| compound | symmetry | theory | remark | result |
|---|---|---|---|---|
| LiMg2AlTe4 | Pmn21 | HSEsol | - | magnetic moment 0.00 μB/formula unit |
| Ca3Al3NbSi2O14 | P321 | HSE06 hybrid DFT | - | total spin moment 0.00 μB/formula unit |
| monoclinic F12 N2 S3 Sb2 | C2 | r2SCAN meta-GGA | - | net moment per formula unit 0.00 μB |
| tetragonal Fe1 Ga3 Mn2 | P4/mmm | MS-PBEl | other calculations of this phase find no net moment | magnetic moment 2.46 μB/formula unit |